* CCl3Gd3 [I4_132, #214]: DFT (r2SCAN) magnetic moment 0.09 μB/formula unit